DFT results

Within PET-OMat-S (machine-learned potential), PdAuAl2 (Pmn21, #31) (remark: doubtful: the cell and its end members may not have kept one structure) is found to have an energy of mixing from AuAl and PdAl in the Pnma structure of -12.68 meV/atom.